Crystal; Space group; Method; Remark; Result
Mn9Sn8Sr2; Cm; r²SCAN; the magnetic order is undecided; magnetic moment 3.51 μB/formula unit
KNaS2Te; Cmc21; r²SCAN; -; net magnetic moment 0.00 μB per formula unit
Nd2Te5; Cmcm; r²SCAN+D4; 4f moments left out; net magnetic moment 0.00 μB per formula unit
AsCo3P; Pmm2; r²SCAN+rVV10; -; magnetic moment per formula unit 0.00 μB